Computed values

According to r2SCAN, Cu3VTe3Se (R3m, no. 160) (remark: signs depend on the cell's orientation) has an electronic contribution to the Pockels coefficient r33 of -0.23 pm/V, an electronic contribution to the Pockels coefficient r22 of -1.21 pm/V, an electronic contribution to the Pockels coefficient r13 of -0.26 pm/V and an electronic contribution to the Pockels coefficient r51 of -0.27 pm/V.
According to r2SCAN, Cu2ZnSiSe4 (Pmn21, no. 31) (remark: signs depend on the cell's orientation) has an electronic contribution to the Pockels coefficient r33 of -2.52 pm/V, an electronic contribution to the Pockels coefficient r23 of 0.64 pm/V, an electronic contribution to the Pockels coefficient r42 of 0.63 pm/V, an electronic contribution to the Pockels coefficient r51 of 0.13 pm/V and an electronic contribution to the Pockels coefficient r13 of 0.14 pm/V.
At the r2SCAN and r2SCAN+rVV10 level, BiIn3S4 (Cc, no. 9) (remark: signs depend on the cell's orientation) shows an electronic contribution to the Pockels coefficient r33 of -2.11 pm/V, an electronic contribution to the Pockels coefficient r11 of -2.67 pm/V, an electronic contribution to the Pockels coefficient r21 of 0.67 pm/V, an electronic contribution to the Pockels coefficient r13 of -1.23 pm/V, an electronic contribution to the Pockels coefficient r62 of 0.70 pm/V and an electronic contribution to the Pockels coefficient r23 of 0.45 pm/V.
At the r2SCAN level, B2CS (I-42d) (remark: signs depend on the cell's orientation) shows an electronic contribution to the Pockels coefficient r63 of 0.44 pm/V and an electronic contribution to the Pockels coefficient r41 of 0.48 pm/V.
According to r2SCAN, cristobalite-type PON (I212121, no. 24) (remark: signs depend on the cell's orientation) has an electronic contribution to the Pockels coefficient r52 of 1.16 pm/V, an electronic contribution to the Pockels coefficient r63 of 1.05 pm/V and an electronic contribution to the Pockels coefficient r41 of 0.99 pm/V.
According to r2SCAN, Li2CdGeS4 (Pmn21, no. 31) (remark: signs depend on the cell's orientation) has an electronic contribution to the Pockels coefficient r33 of -2.01 pm/V, an electronic contribution to the Pockels coefficient r23 of 1.07 pm/V, an electronic contribution to the Pockels coefficient r51 of 0.76 pm/V, an electronic contribution to the Pockels coefficient r42 of 0.99 pm/V and an electronic contribution to the Pockels coefficient r13 of 0.74 pm/V.
At the r2SCAN level, AuGaS2 (Cc) (remark: signs depend on the cell's orientation) shows an electronic contribution to the Pockels coefficient r13 of 1.59 pm/V, an electronic contribution to the Pockels coefficient r23 of -1.91 pm/V, an electronic contribution to the Pockels coefficient r42 of -1.86 pm/V, an electronic contribution to the Pockels coefficient r51 of 1.73 pm/V, an electronic contribution to the Pockels coefficient r21 of -0.42 pm/V and an electronic contribution to the Pockels coefficient r53 of 0.06 pm/V.
At the r2SCAN level, Ca2Sn3O8 (P63mc, no. 186) (remark: signs depend on the cell's orientation) shows an electronic contribution to the Pockels coefficient r33 of 0.92 pm/V, an electronic contribution to the Pockels coefficient r13 of -0.05 pm/V and an electronic contribution to the Pockels coefficient r51 of -0.06 pm/V.